Calculated properties

crystal, symmetry, functional, result
orthorhombic RhY4S3, Cmmm, r2SCAN, C11 128 GPa; C12 56.3 GPa; C13 71.0 GPa; C22 141 GPa; C23 42.6 GPa; C33 147 GPa
monoclinic Y4SiTe2Se, P2/m, r2SCAN+rVV10, C11 125 GPa; C12 34.9 GPa; C13 49.3 GPa; C22 128 GPa; C23 50.8 GPa; C33 114 GPa
peretaite (CaSb4O4(SO4)2(OH)2·2H2O), -, r2SCAN+rVV10, C46 -4.2 GPa
C12H10Na2O6P2, C2/c, r2SCAN+rVV10, C46 0.7 GPa
orthorhombic GaNb3Si, Cmmm, r2SCAN, C11 351 GPa; C12 119 GPa; C13 129 GPa; C22 337 GPa; C23 117 GPa; C33 302 GPa
tetragonal ZnAu4Sc5, P4/mmm, r2SCAN, C11 146 GPa; C12 90.9 GPa; C13 87.5 GPa; C33 146 GPa; C44 57.9 GPa; C66 60.6 GPa
Sc4ZrP5, Immm, r2SCAN, C11 207 GPa; C12 40.4 GPa; C13 83.7 GPa; C22 256 GPa; C23 40.3 GPa; C33 206 GPa
monoclinic C7H4O2SZn, C2/c, r2SCAN+rVV10, C46 -1.2 GPa